According to r2SCAN with the coupling to phonons, hexagonal columbium carbide [P6$_{3}$/mmc, hexagonal] has a linear specific heat coefficient at the r2SCAN level of 2.95 mJ/(mol K²). Measurements on NbC (Fm-3m) find a Sommerfeld coefficient of 2.6 mJ/(mol K²) (low-temperature specific heat).